Q: What does HSE06+D3 give for beta-InSe?
A: The volume of the unit cell (Z = 4) is 242.0 Å³.